Computed values

ScIrAs(11-21) (P-62m, #189) | PET-MAD | MLIP molecular adsorption energy of CH4 (MLIP-relaxed structures) -0.32 eV | MLIP energy of adjacent coadsorbed CH4 fragments (MLIP-relaxed structures) -0.28 eV